{"compound": "tetragonal OSr", "space_group": "P4/nmm, No. 129", "method": "optB88-vdW", "volume of the unit cell (Z = 2) [Å³]": 67.04, "volume per atom [Å³]": 16.76}
{"compound": "tetragonal FeIr₄La₂Si₃", "space_group": "P-4m2, No. 115", "method": "DFT (PBEsol)", "remark": "not the ground state", "volume of the unit cell [Å³]": 171.9, "number of atoms in the cell": 10}